crystal; symmetry; method; density of states at the Fermi level [per eV per atom]
monoclinic Ag3Br6Cl2Os; No. 12; r2SCAN+rVV10; 0.13
orthorhombic Ba4PtZn3; No. 25; DFT-r2SCAN; 0.87